{"formula": "Li2SrCdN2", "sg": "R-3m", "xc": "r²SCAN", "volume per atom [Å3/atom]": 15}
{"formula": "Ba1 O6 Ta2", "sg": "Pbam, orthorhombic", "xc": "PBEsol, at 300 K with vibrations", "vibrationally corrected PBEsol equilibrium volume at 300 K [Å3/atom]": 13.83}
{"formula": "Mn1 Sb1 W1", "sg": "F-43m, cubic", "xc": "r²SCAN", "magnetic moment per atom [Bohr magnetons per atom]": 0.0}
{"formula": "hexagonal diamond Si", "sg": "P63/mmc, hexagonal", "case": "shear strain of +1.5% between the [1-100] and [11-20] directions", "lab value": "unstrained Si (phase not stated): smallest direct gap = 3.4 eV (4.2 K, at the Γ point)", "xc": "HSE06@PBE", "computed minimum vertical band gap [eV]": 1.610}